TiMnFe [Imma] was studied in r2SCAN, where its elastic constant (C11) equals 193 GPa, its elastic constant (C12) equals 48.2 GPa, its elastic constant (C13) equals 78.2 GPa, its elastic constant (C22) equals 290 GPa, its elastic constant (C23) equals 83.6 GPa and its elastic constant (C33) equals 244 GPa.